| Compound | Functional | Remark | Interlayer distance at the interface [Å] |
|---|---|---|---|
| Ir(111) in contact with monoclinic tungsten trioxide-structured WO3(−101) | r2SCAN+rVV10 | - | 2.00 |
| Ni(111) in contact with berlinite-structured GaPO4(01−12) | r2SCAN+rVV10 | - | 1.75 |
| Sc(0001) in contact with scheelite-structured CaMoO4(112) | r2SCAN+rVV10 | the interface didn't stay intact | -0.50 |
| NiAl(110) in contact with antifluorite-structured Li2O(111) | r2SCAN+rVV10 | - | 2.69 |